TM run on Cu₂PtZn₃Zr₃ [P6̄2m] finished: formation enthalpy = -0.39 eV/atom
SevenNet-0 (machine-learned potential) run on AlCW₂ [P6₃/mmc] finished: formation enthalpy = -0.12 eV/atom